Calculated properties

ZnCdNbN3 (space group Cm) was studied in SevenNet-0+D3(BJ) (machine-learned potential), where its Hill shear modulus equals 36.02 GPa, its E_Hill equals 98.55 GPa, its Poisson's ratio from the Hill-averaged bulk and shear moduli equals 0.368, its longitudinal sound velocity vl (polycrystalline) equals 5.294 km/s, its vt (polycrystal) equals 2.421 km/s and its Debye characteristic temperature from elastic data equals 336.4 K.
Co4ZnIn3 (space group P4/mmm) was studied in PET-OMat-S (machine-learned potential), where its Hill shear modulus equals 56.10 GPa, its E_Hill equals 147.3 GPa, its elastic stiffness c11 equals 170.9 GPa, its elastic stiffness c12 equals 111.1 GPa, its elastic stiffness c13 equals 109.4 GPa and its elastic stiffness c33 equals 176.2 GPa.
NbMoAs4 (space group P2/m) (1 + 1 superlattice) was studied in MACE-MPA-0 (machine-learned potential), where its Hill shear modulus equals 84.40 GPa, its E_Hill equals 213.8 GPa, its Poisson's ratio from the Hill-averaged bulk and shear moduli equals 0.267, its longitudinal sound velocity vl (polycrystalline) equals 5.867 km/s, its vt (polycrystal) equals 3.310 km/s and its Debye characteristic temperature from elastic data equals 421.8 K.
Within MACE-MPA-0 (machine-learned potential), Mn5Tl2Al (space group I4/mmm) (remark: not the ground state; doubtful: it relaxed to a cell whose proportions differ from the given one's by over 8%) is found to have a Hill shear modulus of 33.78 GPa, an E_Hill of 89.12 GPa, an elastic stiffness c11 of 128.6 GPa, an elastic stiffness c12 of 36.29 GPa, an elastic stiffness c13 of 76.27 GPa and an elastic stiffness c33 of 110.8 GPa.
TiAuAg (space group I4mm) was studied in MACE-MPA-0 (machine-learned potential) (remark: doubtful: the cell is unstable against strain in DFT), where its Hill shear modulus equals 46.55 GPa, its E_Hill equals 125.8 GPa, its elastic stiffness c11 equals 160.4 GPa, its elastic stiffness c12 equals 145.4 GPa, its elastic stiffness c13 equals 102.6 GPa and its elastic stiffness c33 equals 245.2 GPa.
Within MACE-MPA-0 (machine-learned potential), Zr2TiN3 (space group P-62c) is found to have a Hill shear modulus of 97.73 GPa, an E_Hill of 256.4 GPa, an ω_max(Γ) of the simulation cell of 662.0 cm⁻¹, an E_mix (ref. TiN and ZrN, both P-62m) of 49.64 meV atom⁻¹, a Poisson's ratio from the Hill-averaged bulk and shear moduli of 0.312 and a longitudinal sound velocity vl (polycrystalline) of 7.643 km/s.
Within PET-OMat-S (machine-learned potential), In2Al3BN6 (space group R3) is found to have a Hill shear modulus of 78.95 GPa, an E_Hill of 201.2 GPa, an elastic stiffness c11 of 324.0 GPa, an elastic stiffness c12 of 111.7 GPa, an elastic stiffness c13 of 71.91 GPa and an elastic stiffness c33 of 216.0 GPa.
Au4Se4Br3Cl (space group P1) was studied in HSE06+D3(BJ), where its Hill shear modulus equals 12.30 GPa, its E_Hill equals 31.85 GPa, its ω_max(Γ) of the simulation cell equals 337.8 cm⁻¹, its E_mix (ref. AuSeCl and AuSeBr, both P-1) equals 0.702 meV atom⁻¹, its Poisson's ratio from the Hill-averaged bulk and shear moduli equals 0.294 and its longitudinal sound velocity vl (polycrystalline) equals 2.407 km/s.
chalcopyrite CuGaSe2 was studied in r2SCAN, where its Hill shear modulus equals 32.39 GPa, its E_Hill equals 84.14 GPa, its elastic stiffness c11 equals 96.59 GPa, its elastic stiffness c12 equals 55.30 GPa, its elastic stiffness c13 equals 56.44 GPa and its elastic stiffness c33 equals 97.96 GPa.
Within SevenNet-l3i5 (machine-learned potential), MnCo2PdNi4 (space group P-4m2) is found to have a Hill shear modulus of 78.88 GPa, an E_Hill of 208.4 GPa, an elastic stiffness c11 of 266.8 GPa, an elastic stiffness c12 of 168.0 GPa, an elastic stiffness c13 of 160.2 GPa and an elastic stiffness c33 of 241.3 GPa.
Within r2SCAN+D3(BJ), C8H6Te2 (space group P21/c) is found to have a Hill shear modulus of 4.97 GPa, an E_Hill of 12.90 GPa and a Poisson's ratio from the Hill-averaged bulk and shear moduli of 0.296.
SrPO3F (space group P21/c) was studied in SevenNet-0 (machine-learned potential), where its Hill shear modulus equals 25.42 GPa, its E_Hill equals 64.78 GPa, its Poisson's ratio from the Hill-averaged bulk and shear moduli equals 0.274, its longitudinal sound velocity vl (polycrystalline) equals 4.767 km/s, its vt (polycrystal) equals 2.660 km/s and its Debye characteristic temperature from elastic data equals 363.3 K.
Sc4Sb2PSe (space group P4/mmm) (on the lattice of Sc4As2PSe) was studied in PET-OMat-S (machine-learned potential), where its Hill shear modulus equals 52.90 GPa, its E_Hill equals 137.8 GPa, its elastic stiffness c11 equals 283.8 GPa, its elastic stiffness c12 equals 31.92 GPa, its elastic stiffness c13 equals 32.51 GPa and its elastic stiffness c33 equals 286.7 GPa.
Ba2Al2O5 (space group P4/mmm) was studied in MACE-MPA-0 (machine-learned potential), where its Hill shear modulus equals 73.76 GPa, its E_Hill equals 185.4 GPa, its elastic stiffness c11 equals 186.3 GPa, its elastic stiffness c12 equals 132.0 GPa, its elastic stiffness c13 equals 66.65 GPa and its elastic stiffness c33 equals 239.8 GPa.
InAl2GaAsPSb2 (space group P1) (m/n superlattice, m = 1, n = 1) was studied in PET-OMat-S (machine-learned potential), where its Hill shear modulus equals 30.88 GPa, its E_Hill equals 77.93 GPa, its ω_max(Γ) of the simulation cell equals 388.1 cm⁻¹, its Poisson's ratio from the Hill-averaged bulk and shear moduli equals 0.262, its hardness (Vickers, empirical estimate) equals 4.662 GPa and its longitudinal sound velocity vl (polycrystalline) equals 4.621 km/s.
Within MACE-MPA-0 (machine-learned potential), Pb5Si3 (space group Pm) is found to have a Hill shear modulus of 11.91 GPa, an E_Hill of 32.76 GPa, a Poisson's ratio from the Hill-averaged bulk and shear moduli of 0.375, a longitudinal sound velocity vl (polycrystalline) of 2.896 km/s, a vt (polycrystal) of 1.295 km/s and a Debye characteristic temperature from elastic data of 136.0 K.
In6AlAs6Sb (space group R3m) was studied in MACE-MPA-0 (machine-learned potential), where its Hill shear modulus equals 20.05 GPa, its E_Hill equals 53.10 GPa, its elastic stiffness c11 equals 82.92 GPa, its elastic stiffness c12 equals 36.54 GPa, its elastic stiffness c13 equals 30.68 GPa and its elastic stiffness c33 equals 91.22 GPa.
Within r2SCAN, BiTaO4 (space group Cmc21) is found to have a Hill shear modulus of 43.98 GPa, an E_Hill of 112.9 GPa, a Poisson's ratio from the Hill-averaged bulk and shear moduli of 0.284, a longitudinal sound velocity vl (polycrystalline) of 4.017 km/s and a vt (polycrystal) of 2.207 km/s.
V6WNb (space group P4/mmm) was studied in SevenNet-l3i5 (machine-learned potential), where its Hill shear modulus equals 32.72 GPa, its E_Hill equals 93.63 GPa, its elastic stiffness c11 equals 266.6 GPa, its elastic stiffness c12 equals 220.7 GPa, its elastic stiffness c13 equals 192.3 GPa and its elastic stiffness c33 equals 279.4 GPa.
MgCdZnSe3 (space group P3m1) was studied in MACE-MPA-0 (machine-learned potential), where its Hill shear modulus equals 17.52 GPa, its E_Hill equals 46.65 GPa, its elastic stiffness c11 equals 74.52 GPa, its elastic stiffness c12 equals 34.02 GPa, its elastic stiffness c13 equals 28.83 GPa and its elastic stiffness c33 equals 82.55 GPa.
Within PET-MAD-S 1.6 (machine-learned potential), TaTi3C4 (space group Pm-3m) (on the lattice of Hf3TaC4) is found to have a Hill shear modulus of 134.9 GPa, an E_Hill of 315.4 GPa, an elastic stiffness c11 of 308.8 GPa, an elastic stiffness c12 of 83.69 GPa, an elastic stiffness c44 of 152.3 GPa and a Poisson's ratio from the Hill-averaged bulk and shear moduli of 0.169.
RbBaCl3 (space group P4/mbm) was studied in PET-OMAD-S (machine-learned potential), where its Hill shear modulus equals 6.87 GPa, its E_Hill equals 18.38 GPa, its elastic stiffness c11 equals 22.37 GPa, its elastic stiffness c12 equals 19.66 GPa, its elastic stiffness c13 equals 8.20 GPa and its elastic stiffness c33 equals 57.94 GPa.
Within PBEsol, Ga2In2As2PSb (space group P2) is found to have a Hill shear modulus of 31.14 GPa, an E_Hill of 79.50 GPa, a Poisson's ratio from the Hill-averaged bulk and shear moduli of 0.277, a hardness (Vickers, empirical estimate) of 4.702 GPa, a longitudinal sound velocity vl (polycrystalline) of 4.345 km/s and a vt (polycrystal) of 2.414 km/s.
Within PBEsol, GaIn4As3Bi2 (space group R3m) is found to have a Hill shear modulus of 22.26 GPa, an E_Hill of 57.71 GPa, an elastic stiffness c11 of 82.15 GPa, an elastic stiffness c12 of 31.69 GPa, an elastic stiffness c13 of 27.06 GPa and an elastic stiffness c33 of 89.01 GPa.
Within rVV10, Zn8Te3Se5 (space group Cm) is found to have a Hill shear modulus of 14.91 GPa, an E_Hill of 37.91 GPa and a Poisson's ratio from the Hill-averaged bulk and shear moduli of 0.271.
In3GaPAs3 (space group R3m) was studied in PBEsol, where its Hill shear modulus equals 29.44 GPa, its E_Hill equals 75.89 GPa, its elastic stiffness c11 equals 102.2 GPa, its elastic stiffness c12 equals 39.53 GPa, its elastic stiffness c13 equals 34.58 GPa and its elastic stiffness c33 equals 117.9 GPa.
Within PET-OMat-S (machine-learned potential), UVMoO6 (space group Cm) is found to have a Hill shear modulus of 40.77 GPa, an E_Hill of 111.0 GPa, an ω_max(Γ) of the simulation cell of 677.4 cm⁻¹, a Poisson's ratio from the Hill-averaged bulk and shear moduli of 0.361, a longitudinal sound velocity vl (polycrystalline) of 5.276 km/s and a vt (polycrystal) of 2.459 km/s.
Within PBEsol+U, BaNiF6 (space group R-3) is found to have a Hill shear modulus of 9.51 GPa, an E_Hill of 25.55 GPa, an elastic stiffness c11 of 50.20 GPa, an elastic stiffness c12 of 20.61 GPa and an elastic stiffness c13 of 10.37 GPa.
GaAlBN3 (space group Imm2) was studied in MACE-MPA-0 (machine-learned potential), where its Hill shear modulus equals 118.4 GPa, its E_Hill equals 299.2 GPa, its Poisson's ratio from the Hill-averaged bulk and shear moduli equals 0.264, its hardness (Vickers, empirical estimate) equals 17.88 GPa, its longitudinal sound velocity vl (polycrystalline) equals 9.072 km/s and its vt (polycrystal) equals 5.139 km/s.
Within MACE-MPA-0 (machine-learned potential), TiNbWCu (space group Pmmm) is found to have a Hill shear modulus of 63.75 GPa, an E_Hill of 170.6 GPa, a Poisson's ratio from the Hill-averaged bulk and shear moduli of 0.338, a longitudinal sound velocity vl (polycrystalline) of 5.004 km/s, a vt (polycrystal) of 2.475 km/s and a Debye characteristic temperature from elastic data of 331.9 K.
Sr2CuSb (space group Fm-3m) (on the lattice of Sr2AuSb) was studied in PET-OMat-S (machine-learned potential), where its Hill shear modulus equals 18.19 GPa, its E_Hill equals 45.61 GPa, its elastic stiffness c11 equals 62.86 GPa, its elastic stiffness c12 equals 14.92 GPa, its elastic stiffness c44 equals 15.10 GPa and its Poisson's ratio from the Hill-averaged bulk and shear moduli equals 0.254.
AuPdAgIn (space group Pmmm) was studied in MACE-MPA-0 (machine-learned potential), where its Hill shear modulus equals 28.59 GPa, its E_Hill equals 78.72 GPa, its Poisson's ratio from the Hill-averaged bulk and shear moduli equals 0.377, its longitudinal sound velocity vl (polycrystalline) equals 3.447 km/s, its vt (polycrystal) equals 1.532 km/s and its Debye characteristic temperature from elastic data equals 196.7 K.